formula	space group	case	functional	remark	result
CaCdSn₂Se₄	P2/m, #10	substitutional La impurity at the Ca site (La_Ca), growth conditions giving the lowest defect formation energy	r²SCAN+rVV10 with HSE06 band edges	-	defect formation energy at the valence band maximum (q = +1) -0.04 eV; defect formation energy at the valence band maximum (q = 0) 0.24 eV
La₃Cu₄Ge₂	C2/m, #12	-	r²SCAN	-	second-order elastic constant C11 117 GPa; second-order elastic constant C12 55.2 GPa; second-order elastic constant C13 58.3 GPa; second-order elastic constant C22 148 GPa; second-order elastic constant C23 52.7 GPa; second-order elastic constant C33 119 GPa
IrCo3Ni	R3m	(11-20) surface, 7.7 Å film	BEEF-vdW	doubtful: it includes the strain energy of another functional's geometry	surface energy 2.33 J/m²
TiTaAlC	P6₃mc, #186	-	r²SCAN+SOC	-	volume 14.0 Å³ per atom
HgSn₂Bi₂	P4/mbm, #127	-	r²SCAN+rVV10	-	maximum ρλ over the transport axes 19.7 ×10⁻¹⁶ Ω m²
Sc3TlC	Pm-3m	holes	HSE06 with spin–orbit coupling	-	peak thermoelectric power factor per relaxation time at 300 K 7.0 ×10¹⁰ W/(m K² s); peak thermoelectric power factor per relaxation time at 600 K 22 ×10¹⁰ W/(m K² s); peak thermoelectric power factor per relaxation time at 900 K 37 ×10¹⁰ W/(m K² s)
K3ErY2Se6	C2/m	-	r²SCAN+rVV10	-	mh* along a 0.51 m_0; hole effective mass along b 0.51 m_0; hole effective mass perpendicular to the ab plane 3.0 m_0
CoSb₂O₄	P4₂/m, #84	121Sb Mössbauer spectrum	r²SCAN	-	mean isomer shift δ with respect to InSb -2.66 mm/s
Nb₃V₂W₄	P3̄m1, #164	-	r²SCAN	-	real part of the relative permittivity at 633 nm -2.7; optical dielectric constant (imaginary part, 633 nm) 26
O3-type NaCrO₂	-	-	r²SCAN+U and HSE06	-	ε(0) 8.3
BaLaSn₃	Cmcm, #63	-	r²SCAN	-	Fermi-level DOS projected onto Ba 5d orbitals (per eV per Ba atom) 0.46; Fermi-level DOS projected onto La 5d orbitals (per eV per La atom) 0.70; Fermi-level DOS projected onto La 4f orbitals (per eV per La atom) 0.087; Fermi-level DOS projected onto Sn 5s orbitals (per eV per Sn atom) 0.029; Fermi-level DOS projected onto Sn 5p orbitals (per eV per Sn atom) 0.29
anti-La2O3-type Mg₃N₂	-	under biaxial strain of +1.5% in the (112̄0) plane	optB88-vdW	-	CBM effective mass 0.16 m_0
Ba₈HfTi₇O₂₄	I4mm, #107	conduction electrons	r²SCAN with spin–orbit coupling	-	Seebeck coefficient S at T = 300 K and doping concentration 1e+18 cm⁻³ -528 uV/K; Seebeck coefficient S at T = 300 K and doping concentration 1e+19 cm⁻³ -330 uV/K; Seebeck coefficient S at T = 300 K and doping concentration 1e+20 cm⁻³ -135 uV/K; Seebeck coefficient S at T = 300 K and doping concentration 1e+21 cm⁻³ -20 uV/K
PbCdUO₆	Cmmm, #65	-	r²SCAN	-	net magnetic moment μ 0.00 μB per atom
Li₇NbO₆	R3, #146	substitutional Ti impurity at the Nb site (Ti_Nb)	r²SCAN with HSE06 band edges	The perfect crystal gains by a distortion that a defect or a carrier set off in another calculation, so it is probably unstable at 0 K, and these numbers are for the undistorted form	luminescence band width at 300 K for capture of an electron by the defect with charge 0 0.76 eV
bcc SF₆	-	8 GPa	HSE06+BSE	-	binding energy of the lowest Q = 0 exciton 3.998 eV; energy of the first bright exciton 7.456 eV; refractive index at 589 nm including excitonic effects 1.454
Ba₂Se₃S	P1, #1	-	r²SCAN+rVV10 and r²SCAN	-	wavenumber of the most intense Raman band 234 cm⁻¹; percent area of the most intense Raman band 87; scattering efficiency of the most intense Raman band 110000 ×10⁻⁹ per cm per sr; sum of the scattering efficiencies of all Raman lines 130000 ×10⁻⁹ per cm per sr; mean optical dielectric constant 6.08
Ca₂YSbO₆	R3, #146	-	r²SCAN	signs depend on the cell's orientation	piezoelectric strain tensor component d11 -0.1 pC/N; piezoelectric strain tensor component d14 0.4 pC/N; piezoelectric strain tensor component d15 4.7 pC/N; piezoelectric strain tensor component d22 0.0 pC/N; piezoelectric strain tensor component d31 -3.5 pC/N; piezoelectric strain tensor component d33 12.7 pC/N
Ba₂PdPt₃	R3̄m, #166	-	r²SCAN	-	real part of the relative permittivity at 633 nm 5.1; optical dielectric constant (imaginary part, 633 nm) 26
TmFe6Ga6	Immm	-	r²SCAN	-	Tm site magnetic moment without 4f moments -0.15 μ_B
CuHg₂AlTe₄	I4̄2m, #121	-	LDA	-	compression modulus 61 GPa
K0.5Ag0.5TaO3/K0.5Na0.5TaO3 on K0.5Na0.5TaO3(001)	-	-	a dielectric-dependent hybrid with spin–orbit coupling	-	valence band step from K₀.₅Na₀.₅TaO₃ to K₀.₅Ag₀.₅TaO₃ 0.311 eV; computed bandgap of K₀.₅Ag₀.₅TaO₃ 3.587 eV; computed bandgap of K₀.₅Na₀.₅TaO₃ 3.946 eV
Pnma SrZrO₃ (010)/Fm3̄m Cu (100) interface	-	-	r²SCAN+rVV10	this method missed its lab check	out-of-plane high-frequency dielectric constant of the film 4.25
largely disordered LaW on a HfO₂ substrate, with 4.5 O/nm² at the interface	-	-	r²SCAN with HSE06 band edges	a learned potential made the glass; doubtful	hole barrier height 4.632 eV